Computed values

BiBr (space group C2/m) / r²SCAN+rVV10 / magnetic moment 0.00 μB/formula unit
L10 PdFe (space group P4/mmm) / r²SCAN+rVV10 / magnetic moment 3.50 μB/formula unit
Cu4Se5S (space group Pmmn) / r²SCAN / magnetic moment 0.00 μB/formula unit
Ag2F8Ru (space group C2/m) / r²SCAN / magnetic moment 0.00 μB/formula unit
Cu2Rh (space group P4/nmm) / r²SCAN / magnetic moment 0.00 μB/formula unit
AlFe4La (space group Cmmm) / r²SCAN / magnetic moment 0.00 μB/formula unit
Au8NbS16Sc7 (space group C2/m) / r²SCANh / magnetic moment 0.00 μB/formula unit
VSn2 (space group P6222) / r²SCAN+rVV10 (remark: other calculations of this phase find no net moment) / magnetic moment 1.00 μB/formula unit
H2O2Ra (space group C2) / r²SCAN+rVV10 / magnetic moment 0.00 μB/formula unit
F7HSiSr (space group P1) / r²SCAN / magnetic moment 0.00 μB/formula unit
CrHf4N6Nb (space group Amm2) / PBEsol+SOC (remark: doubtful: the run may have ended in a false, metastable or unconverged electronic or spin state) / magnetic moment 0.00 μB/formula unit
NiO (space group Cmcm) / SCAN+rVV10 / magnetic moment 0.00 μB/formula unit
Ca2NbO6Zr (space group P21/c) / r²SCAN+rVV10 / magnetic moment 0.00 μB/formula unit
FeLi2O3 (space group C2/m) / HSE06 (remark: other calculations of this phase find no net moment) / magnetic moment 2.00 μB/formula unit
F6GdK3 (space group P21/c) / AM05 / magnetic moment 7.0 μB/formula unit
In4RhSc5 (space group P4/mmm) / MGGAC (remark: doubtful) / magnetic moment 0.00 μB/formula unit